Simulation summary

Al₁₆Pd₇Sc₆ (Fm3̄m), (1 1 1)-oriented surface / r2SCAN meta-GGA (remark: on the ScAl side of (111), next to Sc) / DFT-r2SCAN reaction barrier for CH₄ dissociation from the adsorbed molecular precursor 0.83 eV / r2SCAN CH₄(g) dissociative chemisorption barrier 0.627 eV / energy of the CH₄ dissociation transition state with the r2SCAN functional 0.63 eV